[r2SCAN+rVV10] GeVSe4 (space group P2/m): band centre from the Fermi level (filled shells, Se 4p) = -2.64 eV
[r2SCAN+rVV10] CmAs (space group No. 225): band centre from the Fermi level (filled shells, As 4p) = -2.36 eV
[r2SCAN+rVV10] SnInSe (space group No. 164): band centre from the Fermi level (filled shells, Sn 5p) = -3.09 eV, electrons per atom (filled shells, Se 4p) = 4.5, band centre from the Fermi level (filled shells, Se 4p) = -3.63 eV
[r2SCAN+rVV10] PdNb2Se4S2 (space group No. 12): band centre from the Fermi level (filled shells, S 3p) = -3.34 eV
[r2SCAN+rVV10] Sn3AgTe4 (space group No. 139): band centre from the Fermi level (filled shells, Te 5s) = -11.35 eV, electrons per atom (filled shells, Te 5p) = 4.4, band centre from the Fermi level (filled shells, Te 5p) = -2.87 eV
[r2SCAN+rVV10] PbTe3 (space group No. 229): band centre from the Fermi level (filled shells, Te 5p) = -2.90 eV
[r2SCAN+rVV10] Bi2La6SbSe3 (space group No. 12): band centre from the Fermi level (filled shells, Se 4p) = -4.32 eV
[r2SCAN+rVV10] Rb3MnNp2Te6 (space group C2/m): band centre from the Fermi level (filled shells, Np 5f) = -0.90 eV, electrons per atom (filled shells, Te 5s) = 1.7, band centre from the Fermi level (filled shells, Te 5s) = -10.42 eV, electrons per atom (filled shells, Te 5p) = 4.7, band centre from the Fermi level (filled shells, Te 5p) = -2.04 eV
[r²SCAN] Cu6BiSe6 (space group No. 62): band centre from the Fermi level (filled shells, Se 4p) = -3.74 eV
[r2SCAN+rVV10] UTeSe (space group No. 62): band centre from the Fermi level (filled shells, Te 5p) = -2.59 eV, electrons per atom (filled shells, Se 4p) = 4.3, band centre from the Fermi level (filled shells, Se 4p) = -3.17 eV
[r2SCAN+rVV10] C8H6Br2I3S6 (space group No. 63): band centre from the Fermi level (filled shells, I 5p) = -2.38 eV, electrons per atom (filled shells, Br 4p) = 4.9, band centre from the Fermi level (filled shells, Br 4p) = -4.40 eV
[r²SCAN] tellurohauchecornite (Ni9BiTeS8): band centre from the Fermi level (filled shells, Te 5s) = -12.51 eV, electrons per atom (filled shells, Te 5p) = 4.3, band centre from the Fermi level (filled shells, Te 5p) = -4.52 eV, electrons per atom (filled shells, S 3p) = 4.6, band centre from the Fermi level (filled shells, S 3p) = -5.02 eV
[r²SCAN] Y4SnC2Bi (space group No. 187): band centre from the Fermi level (filled shells, C 2p) = -1.77 eV, electrons per atom (filled shells, Bi 6s) = 1.7, band centre from the Fermi level (filled shells, Bi 6s) = -11.08 eV, electrons per atom (filled shells, Bi 6p) = 3.5, band centre from the Fermi level (filled shells, Bi 6p) = -2.66 eV
[r²SCAN] Ni4UP2 (space group No. 136): band centre from the Fermi level (filled shells, P 3p) = -4.93 eV
[r²SCAN] Ga7Cu3Se12 (space group No. 8): band centre from the Fermi level (filled shells, Se 4p) = -4.21 eV